Computed values

With r2SCAN+rVV10, we obtain for Pb(001) on WSi2(101) (molybdenum disilicide structure) a work of separation of 1.34 J/m², a work of adhesion (at most twice the metal's surface energy) of 0.93 J/m², a contact angle of 0 degrees and a spacing of 2.21 Å.
Calculations on CaMgO2 (Pmmn) with r²SCAN yield a shear modulus of 93 GPa and a Young's modulus of 226 GPa.
With r2SCAN+rVV10, we obtain for LaAlHfZrON glass (18.2 at.% La, 9.3 at.% Al, 7.6 at.% Hf, 7.2 at.% Zr, 31.1 at.% O and 26.5 at.% N) (remark: a learned potential made the glass; this method failed its lab check; its conductivities tend to be low) a Allen-Feldman thermal conductivity at 300 K of 0.710 W/(m K) and a thermal diffusivity at 300 K of 0.336 mm²/s.
Calculations on Ca3Pt4Zn4 (Immm, no. 71) with r²SCAN yield a mean Bader charge (Ca) of 1.42 e, a mean Bader charge (Pt) of -1.35 e and a mean Bader charge (Zn) of 0.29 e.
With r2SCAN+U, we obtain for Na2FeAlSi4O12 (C2, no. 5) a bulk modulus of 129 GPa.
Calculations on MgAl2Te4 (I-4, no. 82) (temperature: 300 K) with r2SCAN+rVV10 yield a lattice thermal conductivity of 5.1 W/(m K), an isotopically pure lattice thermal conductivity of 5.2 W/(m K), a lattice thermal conductivity in 100 nm grains of 2.9 W/(m K), a lattice thermal diffusivity of 4.3 mm²/s, an isochoric heat capacity of 1.19 MJ/(m³ K) and a heat capacity weighted anharmonic linewidth percent of frequency of 0.71.
Calculations on ordered Sn0.5Ge1.5C (P3m1, no. 156) (at 5 GPa) with PET-MAD-S 1.6 (machine-learned potential) yield a lowest optical phonon at the zone centre (negative if imaginary) of 81.72 cm⁻¹.
With r2SCAN+rVV10, we obtain for the W(110)–HfSiO4(100) interface (remark: this method failed a lab check: a work of adhesion's change between two substrates) a work of separation of 1.52 J/m², a work of adhesion (at most twice the metal's surface energy) of 1.52 J/m² and a contact angle of 128 degrees.
With r2SCAN + spin-orbit coupling, we obtain for V2CrIrN (P4/mmm, no. 123) an orbital moments (spins along a, V) of -0.005 μB and an orbital moments (spins along a, Cr) of -0.003 μB.
With r²SCAN, we obtain for a CaHfPt2(0 0 1) slab (P4/mmm, no. 123) (terminated by half a plane of Ca, with Pt beneath) a work function of 2.03 eV.
Calculations on NaCu2TeCl8 (P-1, no. 2) with r2SCAN+U+rVV10 yield an other spins edge below the valence band top of 0.36 eV and an other spins edge above the conduction band bottom of 2.00 eV.
Calculations on tetragonal BaNi2As2 with r²SCAN yield a highest mode slope of 3.7 cm-1/GPa, a highest mode Gruneisen parameter of 1.07, a least Gruneisen parameter of modes from 50 cm-1 of 1.06 and a bulk modulus of 71 GPa.
With GW (G0W0 from r2SCAN), we obtain for TlAgCdS2 (P2/c, no. 13) a calculated smallest direct gap of 2.589 eV.
Calculations on the (011) surface of Ag2MgInF7 (Imma) (ending in half a plane of F over F, from the bulk band edges) with r²SCAN yield a surface electron affinity of 5.75 eV.
Calculations on mobile electrons in CaSnN2 (R-3m, no. 166) with HSE06 + spin-orbit coupling yield a Seebeck coefficient at 900 K (doping 1e+18 per cm³) of -435 μV/K, a Seebeck coefficient at 900 K (doping 1e+19 per cm³) of -242 μV/K and a Seebeck coefficient at 900 K (doping 1e+20 per cm³) of -89 μV/K.
With a fit to the RPA's screening (on r2SCAN's bands), we obtain for 1T-SnSe2 (P-3m1, no. 164) an inverse range of the screening of 1.22 Å⁻¹.
With GAM, we obtain for ordered Mo0.75W0.25Se3 (R-3, no. 148) a formation energy of 0.19 eV per atom.
With r2SCAN+rVV10, we obtain for the monoclinic HfO2(10-1)/orthorhombic ScAlN2(010) [wurtzite (10-10)] interface, lattice match 2 a work of separation of 2.87 J/m², a shortest distance across of 2.14 Å and an interface dipole of 1.54 eV.
With HSE06, we obtain for InGa2P2Sb (Imm2, no. 44) (-1.5% uniaxial deformation along [010]) a lowest optical phonon at the zone centre (negative if imaginary) of 53.05 cm⁻¹.
With r2SCAN with HSE06 band edges, we obtain for a silicon-for-vanadium substitution in dreyerite (BiVO4) (remark: further charges may be stable) a transition level below conduction band (0/-1) of 3.36 eV.
Calculations on BaMgIrIn2 (P4/mmm) with r²SCAN yield a states at Fermi level with spin-orbit coupling of 0.47 per eV per atom.
With r2SCAN+rVV10, we obtain for SrP15 (P-1, no. 2) a field gradient Vzz (Sr) of -4.38 ×10²¹ V/m², a field gradient's asymmetry (Sr) of 0.36, a quadrupole coupling size (Sr) of 32.3 MHz and a highest NQR line (Sr) of 5.33 MHz.
Calculations on V4Rh5In (P4/mmm, no. 123) with r²SCAN yield a log moment slope with log volume of 2.51 and a hydrostatic bulk modulus of 213 GPa.
With r2SCAN+rVV10 with HSE06 band edges, we obtain for C2/m HgCdO2(100) on F-43m CdTe(110) a valence offset (film less substrate) of -1.30 eV and a conduction offset (film less substrate) of -0.739 eV.
With r²SCAN, we obtain for Sc5ZrAl6 (Immm, no. 71) a colour CIELAB (L*) of 82, a colour CIELAB (a*) of -1, a colour CIELAB (b*) of 3 and a colour CIELAB (C*) of 3.
With r²SCAN, we obtain for LaAg6Si2 (P4/mmm, no. 123) a states at the Fermi level of 0.33 per eV per atom.
Calculations on ZnGa2AlAs4 (I-42m, no. 121) with r²SCAN yield a field gradient Vzz (As) of 5.28 ×10²¹ V/m², a field gradient's asymmetry (As) of 0.96, a quadrupole coupling size (As) of 39.7 MHz and a highest NQR line (As) of 22.7 MHz.
Calculations on Cs4NpF10 (I4/m, no. 87) with r²SCAN yield an energy above hull of 0.0 meV/atom, a cohesive energy of 4.18 eV/atom, a density of 4.51 g/cm³ and a formation energy with spin-orbit coupling of -3.140 eV/atom.
Calculations on Y2VPt3Ge4 (P-4m2, no. 115) with r²SCAN yield a volume of 18.4 Å³ per atom.
With rMS-RPBEl, we obtain for InGaNBi (P3m1, no. 156) (remark: doubtful) a mean Fermi velocity of 7.739 10⁵ m/s.
Calculations on In4P3As (R3m) with HSE06 yield a calculated band gap of 1.01 eV.
With r2SCAN+rVV10, we obtain for Ca4Te3Br2 (C2/m, no. 12) an electrons per atom (filled shells, Te 5s) of 1.8, a band centre from the valence band top (filled shells, Te 5s) of -9.67 eV, an electrons per atom (filled shells, Te 5p) of 5.4, a band centre from the valence band top (filled shells, Te 5p) of -1.17 eV, an electrons per atom (filled shells, Br 4p) of 5.7 and a band centre from the valence band top (filled shells, Br 4p) of -3.42 eV.